PuMg2N3 (space group Pnma) | r²SCAN shifted to the HSE06 gap | calculated onset above band gap: 0.27 eV | onset of direct absorption at 10 per μm: 2.63 eV | direct absorption at 589 nm: 0.00 per μm | efficiency of an ideal solar cell 0.5 μm thick by direct absorption: 10.4 %
AlPuNa2H8 (space group P2/m) | r²SCAN shifted to the HSE06 gap | calculated onset above band gap: 0.01 eV | onset of direct absorption at 10 per μm: 1.53 eV | efficiency of an ideal solar cell 0.5 μm thick by direct absorption: 31.6 %
MgCaAsI (space group R-3m) | r²SCAN+rVV10 shifted to the HSE06 gap | calculated onset above band gap: 0.93 eV | onset of direct absorption at 10 per μm: 3.80 eV | direct absorption at 589 nm: 0.00 per μm | efficiency of an ideal solar cell 0.5 μm thick by direct absorption: 1.1 %
NaGe3SbTe5 (space group R3m) | r²SCAN shifted to the HSE06 gap with spin–orbit coupling | calculated onset above band gap: 0.13 eV | onset of direct absorption at 10 per μm: 1.19 eV | direct absorption at 589 nm: 99 per μm | efficiency of an ideal solar cell 0.5 μm thick by direct absorption: 25.2 %
Rb2RuTe3O12 (space group R-3m) | r²SCAN shifted to the HSE06 gap | calculated onset above band gap: 0.05 eV | onset of direct absorption at 10 per μm: 2.97 eV | direct absorption at 589 nm: 0.00 per μm | efficiency of an ideal solar cell 0.5 μm thick by direct absorption: 10.5 %
AgLaCaSe3 (space group Cmcm) | r²SCAN+rVV10 shifted to the HSE06 gap | calculated onset above band gap: 0.42 eV | onset of direct absorption at 10 per μm: 3.23 eV | direct absorption at 589 nm: 0.00 per μm | efficiency of an ideal solar cell 0.5 μm thick by direct absorption: 9.3 %
GeTe2 (space group Fdd2) | r²SCAN+rVV10 shifted to the HSE06 gap | calculated onset above band gap: 0.08 eV | onset of direct absorption at 10 per μm: 1.83 eV | direct absorption at 589 nm: 18 per μm | efficiency of an ideal solar cell 0.5 μm thick by direct absorption: 31.2 %
P2Se (space group Cm) | r²SCAN+rVV10 shifted to the HSE06 gap | calculated onset above band gap: 0.81 eV | onset of direct absorption at 10 per μm: 2.65 eV | direct absorption at 589 nm: 1.4 per μm | efficiency of an ideal solar cell 0.5 μm thick by direct absorption: 12.3 %